Computed values

Zr2PdPt9 (P4/mmm) / r2SCAN / Fermi-level density of states 0.80 per eV per atom